Simulation summary

We ran r2SCAN on AgZnAlF6 (space group P-31c) and found that its mean atomic volume is 13 Å³ per atom.

When Ni2CoS6 (space group P21/c) is calculated with r2SCAN, the mean atomic volume is 15 Å³ per atom.

When Co2NiCu3Sn6 (space group R-3) is calculated with HSE06, the mean atomic volume is 18 Å³ per atom.

When SnFe3Ge2 (space group P6/mmm) (-1% uniaxial strain along [11-20]) is calculated with r2SCAN, the mean atomic volume is 16 Å³ per atom.

We ran PET-OMAD-S (machine-learned potential) on CaSr4 (space group R-3m) and found that its mean atomic volume is 49 Å³ per atom.

We ran rVV10 on Ge6SnSe8 (space group R-3) and found that its mean atomic volume is 27 Å³ per atom.

When YZnAlGe2 (space group P3m1) is calculated with r2SCAN, the mean atomic volume is 20 Å³ per atom.

When In2GeSe5 (space group R-3m) is calculated with r2SCAN+rVV10, the mean atomic volume is 24 Å³ per atom.